Formula & Symmetry & Theory & Result \\
\hline
Na2PbSnO4 & P-6m2 & revTPSS & cell volume 128.5 Å³; number of atoms in the cell 8 \\
zinc-blende gallium(III) antimonide & - & SevenNet-0+D3(BJ) (machine-learned potential) & cell volume (8 atoms) 230.1 Å³; volume per atom 28.77 Å³ \\
CoAl$_{4}$ & I4/m & SevenNet-0 (machine-learned potential) & cell volume (10 atoms) 141.3 Å³ \\
BaPbI & R-3m & HSE06+D3(BJ) & cell volume (hexagonal axes) 740.3 Å³; number of atoms in the cell 18 \\
C$_{16}$H$_{18}$Cl$_{2}$N$_{2}$Pd & P$\bar{1}$ & r2SCAN+rVV10 & cell volume (Z = 2) 779.2 Å³ \\
Na$_{2}$USiO$_{6}$ & P4$_{2}$/m & r2SCAN meta-GGA & cell volume (Z = 2) 268.2 Å³ \\
CoHf$_{2}$N$_{4}$ & Fd$\bar{3}$m & r2SCAN meta-GGA & cell volume 685.4 Å³; number of atoms in the cell 56 \\
cobalt diantimonide (CoSb$_{2}$) & Pa$\bar{3}$ & GGA-PBE & cell volume (Z = 4) 245.7 Å³; volume per atom 20.48 Å³ \\
LuTaO4 & Immm & GGA-PBEsol & cell volume 612.0 Å³; number of atoms in the cell 48 \\
Cu$_{3}$Sc$_{2}$AlO$_{6}$ & C2/m & GGA-PBE & cell volume 290.9 Å³; number of formula units Z 2; volume per atom 12.12 Å³ \\
MnFeCoNi$_{5}$ & Pmm2 & MACE-MPA-0 (machine-learned potential) & cell volume 90.60 Å³; number of atoms in the cell 8 \\
Li$_{3}$TaS$_{4}$ & I$\bar{4}$2m & r2SCANh & cell volume 346.7 Å³; number of atoms in the cell 16 \\
Cs$_{2}$CdSnBr$_{6}$ & Fm$\bar{3}$m & WC & cell volume (Z = 4) 1444 Å³ \\
AlAu & Cm & r2SCAN meta-GGA & cell volume (Z = 6) 198.8 Å³ \\
CeAgCd$_{2}$ & Fm$\bar{3}$m & GGA-PBEsol & cell volume 353.4 Å³; number of atoms in the cell 16 \\
Ce2Ni2In & P4/mbm & r2SCAN meta-GGA & cell volume 203.2 Å³; number of formula units Z 2 \\
Hf$_{3}$ZrO$_{8}$ & Pmm2 & SevenNet-0 (machine-learned potential) & cell volume (12 atoms) 136.6 Å³; volume per atom 11.39 Å³ \\
ZrIrIn$_{5}$ & P4/mmm & r2SCAN meta-GGA & cell volume (7 atoms) 152.8 Å³ \\
Pt$_{2}$SSe$_{3}$ & Cm & HSE06+D3(BJ) & cell volume 223.0 Å³; number of formula units Z 2 \\
Li$_{4}$Hf$_{2}$SiGeO$_{10}$ & P$\bar{4}$m2 & GGA-PBEsol & cell volume 197.3 Å³; number of formula units Z 1; volume per atom 10.96 Å³ \\
YNiCu & Pmma & MACE-MPA-0 (machine-learned potential) & cell volume (Z = 2) 108.4 Å³; volume per atom 18.07 Å³ \\
Cu$_{4}$NiCd & P4/mmm & GGA-PBEsol & cell volume 75.14 Å³; number of formula units Z 1; volume per atom 12.52 Å³ \\
TlInCl$_{2}$F$_{4}$ & C2/m & PET-MAD-S 1.6 (machine-learned potential) & cell volume (Z = 2) 284.8 Å³; volume per atom 17.80 Å³ \\
Ga$_{2}$SbS & C2/m & GGA-PBEsol & cell volume 162.2 Å³; number of atoms in the cell 8 \\
o-Ni$_{4}$B$_{3}$ & - & r2SCAN+rVV10 & cell volume 228.2 Å³; number of formula units Z 4 \\
zinc-blende beryllium selenide & - & r2SCAN meta-GGA & cell volume (8 atoms) 138.0 Å³; volume per atom 17.25 Å³ \\
Sr2SnRuO6 & I4/m & GGA-PBEsol & cell volume (Z = 2) 253.4 Å³ \\
Ti$_{6}$PtIn & Pm$\bar{3}$ & MS-B86bl & cell volume (8 atoms) 134.9 Å³; volume per atom 16.86 Å³ \\
WRh & Pmma & r2SCAN meta-GGA & cell volume 58.48 Å³; number of atoms in the cell 4; volume per atom 14.62 Å³ \\
aluminum monophosphide (AlP) & P6cc & r2SCAN meta-GGA & cell volume 606.2 Å³; number of formula units Z 12; volume per atom 25.26 Å³ \\
Sr4CuGa3 & Pmm2 & r2SCAN meta-GGA & cell volume 243.9 Å³; number of formula units Z 1 \\
cubic BaPbO3 & Pm-3m & GGA-PBEsol & cell volume (5 atoms) 79.10 Å³; volume per atom 15.82 Å³ \\